DFT results

Crystal & Symmetry & Theory & Result \\
\hline
Sr2Au3Ga & Fmmm & r2SCAN meta-GGA & PDOS(EF) of strontium 4d orbitals per eV per atom of Sr 0.52; PDOS(EF) of gold 5d orbitals per eV per atom of Au 0.084; PDOS(EF) of gallium 4s orbitals per eV per atom of Ga 0.059; PDOS(EF) of gallium 4p orbitals per eV per atom of Ga 1.27 \\
HfNbIr6 & P4/mmm & r2SCAN meta-GGA & PDOS(EF) of hafnium 5d orbitals per eV per atom of Hf 0.15; PDOS(EF) of niobium 4d orbitals per eV per atom of Nb 0.21; PDOS(EF) of iridium 5d orbitals per eV per atom of Ir 0.46 \\
AgPd2(PO4)2 & Fddd & r2SCAN meta-GGA & PDOS(EF) of silver 4d orbitals per eV per atom of Ag 1.87; PDOS(EF) of palladium 4d orbitals per eV per atom of Pd 0.59; PDOS(EF) of phosphorus 3p orbitals per eV per atom of P 0.013; PDOS(EF) of oxygen 2p orbitals per eV per atom of O 0.19 \\
LuPtGe & Pnma & r2SCAN meta-GGA & PDOS(EF) of lutetium 5d orbitals per eV per atom of Lu 0.42; PDOS(EF) of lutetium 4f orbitals per eV per atom of Lu 0.002; PDOS(EF) of platinum 5d orbitals per eV per atom of Pt 0.20; PDOS(EF) of germanium 4s orbitals per eV per atom of Ge 0.023; PDOS(EF) of germanium 4p orbitals per eV per atom of Ge 0.31 \\
Ta2SnB & P63/mmc & r2SCAN meta-GGA & PDOS(EF) of tantalum 5d orbitals per eV per atom of Ta 0.77; PDOS(EF) of tin 5s orbitals per eV per atom of Sn 0.030; PDOS(EF) of tin 5p orbitals per eV per atom of Sn 0.21; PDOS(EF) of boron 2p orbitals per eV per atom of B 0.072 \\